With DFT (PBE), we obtain for cesium sulfide (Cs2S3) (Cmc2_1) a conventional cell volume of 698.6 Å³ and a number of formula units Z of 4.
With r²SCAN+rVV10, we obtain for As2I4 (P-1) a conventional cell volume of 229.4 Å³, a number of atoms in the cell of 6 and a volume per atom of 38.24 Å³.
Calculations on tin germanide (Sn3Ge2) (R3m) with GFN1-xTB (tight binding) yield a conventional cell volume (hexagonal axes) of 884.8 Å³ and a number of formula units Z of 6.
With PET-OMAD-S (machine-learned potential), we obtain for NiCuAl2 intermetallic (P4/mmm) a conventional cell volume (4 atoms) of 49.06 Å³ and a volume per atom of 12.26 Å³.